trigonal CoAu2InSn (space group P3m1) | DFT (PBEsol) (remark: another spin order may be lower) | total magnetic moment per formula unit 1.53 μB
monoclinic Nb2CrFe2Ru (space group C2/m) | DFT (PBEsol) (remark: another spin order may be lower) | total magnetic moment per formula unit 1.0 μB
trigonal BaFeRhO6 (space group P312) | r2SCAN-L (remark: doubtful; other calculations of this phase find no net moment) | total magnetic moment per formula unit 1.00 μB
triclinic Ba24NiMo7O48 (space group P1) | DFT (r2SCAN) (remark: the magnetic order is undecided) | total magnetic moment per formula unit 2.00 μB
tetragonal SrVH2O (space group I4/mcm) | DFT (r2SCAN) | total magnetic moment per formula unit 0.00 μB
monoclinic CuRuBr6 (space group C2/m) | DFT-LDA (remark: other calculations of this phase find no net moment) | total magnetic moment per formula unit 0.93 μB
hexagonal Ca5Pb3 (space group P63/mcm) | DFT (r2SCAN) | total magnetic moment per formula unit 0.00 μB
SrZnBiSb (space group Pnma) | DFT (r2SCAN) | total magnetic moment per formula unit 0.00 μB
fluorite-type rhodium dihydride | DFT (r2SCAN) | total magnetic moment per formula unit 0.00 μB
orthorhombic manganese diiodide (space group Pnnm) | hybrid DFT (HSE06) | total magnetic moment per formula unit 0.00 μB
orthorhombic iron(III) oxide-hydroxide (space group Imm2) | DFT (r2SCAN) | total magnetic moment per formula unit 0.00 μB
rhombohedral In2SnTe (space group R3m) | r2SCAN+rVV10 | total magnetic moment per formula unit 0.00 μB
trigonal RhVS3 (space group P3) | r2SCAN+rVV10 (remark: the magnetic order is undecided) | total magnetic moment per formula unit 0.77 μB
Mn3CrRu4 (space group Im-3m) | WC (remark: another spin order may be lower) | total magnetic moment per formula unit 10.18 μB
rhombohedral Ni6O7 (space group R-3) | DFT (r2SCAN) (remark: the magnetic order is undecided) | total magnetic moment per formula unit 2.00 μB
Sc4V6C9 (space group C2/m) | DFT (r2SCAN) | total magnetic moment per formula unit 0.00 μB
ScGaSb2 (space group R3m) | r2SCAN+rVV10 | total magnetic moment per formula unit 0.00 μB
K4Zr3Se6 (space group R-3m) | r2SCAN+rVV10 | total magnetic moment per formula unit 0.00 μB
triclinic ScV3O9 (space group P-1) | r2SCAN+U | total magnetic moment per formula unit 0.00 μB
YPo (space group Fm-3m) | DFT (r2SCAN) | total magnetic moment per formula unit 0.00 μB
monoclinic K3FeTi7O17 (space group Cm) | PBE+U (remark: another spin order may be lower) | total magnetic moment per formula unit 5.01 μB
hexagonal Th3MnSi5 (space group P-62c) | DFT (r2SCAN) | total magnetic moment per formula unit 0.00 μB
tetragonal Sc18O4N13H (space group P4/mmm) | DFT (r2SCAN) | total magnetic moment per formula unit 0.00 μB
orthorhombic Cu2ZnTiTe4 (space group Aem2) | DFT (r2SCAN) | total magnetic moment per formula unit 0.17 μB